{"formula": "RhIrO3(10-1) surface", "sg": "P2_1/c", "xc": "r2SCAN", "specific surface energy [J/m^2]": 1.78}
{"formula": "Ga2AlP3(100) surface", "sg": "I-4m2", "case": "slab thickness = 7.7 Å", "xc": "PET-OMAD-S (machine-learned potential)", "specific surface energy [J/m^2]": 0.92}
{"formula": "RhIn3(001) surface", "sg": "P4_2/mnm", "xc": "r2SCAN", "specific surface energy [J/m^2]": 0.87}
{"formula": "CoAg(11-20) surface", "sg": "P-6m2", "case": "slab thickness = 4.1 Å", "xc": "EAM (force field)", "specific surface energy [J/m^2]": 1.41}
{"formula": "TiCoCuSn(111) surface", "sg": "F-43m", "xc": "r2SCAN", "remark": "may be polar", "specific surface energy [J/m^2]": 1.67}
{"formula": "IrB", "sg": "P63/mmc", "case": "(10-12) surface", "xc": "r2SCAN", "specific surface energy [J/m^2]": 2.02}
{"formula": "copper indium selenide(100) surface", "sg": "Pmn2_1", "case": "slab thickness = 4.1 Å", "xc": "PBE+D3", "remark": "doubtful: it includes the strain energy of another functional's geometry", "specific surface energy [J/m^2]": 0.50}
{"formula": "Lu2Os", "sg": "I4/mcm", "case": "(110) surface", "xc": "PBE", "specific surface energy [J/m^2]": 1.31}
{"formula": "RhInSn(101) surface", "sg": "I4/mmm", "xc": "r2SCAN", "specific surface energy [J/m^2]": 0.91}
{"formula": "Au2AgSn(001) surface", "sg": "Cmcm", "case": "slab thickness = 7.4 Å", "xc": "LDA", "remark": "doubtful: it includes the strain energy of another functional's geometry", "specific surface energy [J/m^2]": 0.95}
{"formula": "iridium dioxide(110) surface", "sg": "P4_2/mnm", "case": "slab thickness = 6.3 Å", "xc": "MACE-MPA-0 (machine-learned potential)", "specific surface energy [J/m^2]": 1.24}
{"formula": "LaCoSi(100) surface", "sg": "P4/nmm", "case": "slab thickness = 8.0 Å", "xc": "PBEsol", "specific surface energy [J/m^2]": 1.29}
{"formula": "palladium monoselenide(11-20) surface", "sg": "P6_3/mmc", "case": "slab thickness = 3.9 Å", "xc": "PBE", "specific surface energy [J/m^2]": 0.36}
{"formula": "LaPd2Ge(100) surface", "sg": "Pnma", "xc": "r²SCAN+rVV10", "specific surface energy [J/m^2]": 1.37}
{"formula": "palladium(II) oxide chloride(001) surface", "sg": "I4_1/amd", "xc": "r2SCAN", "remark": "may be polar", "specific surface energy [J/m^2]": 0.73}
{"formula": "BaNiGa2(021) surface", "sg": "Cmcm", "case": "spin-unpolarized", "xc": "r2SCAN", "specific surface energy [J/m^2]": 0.89}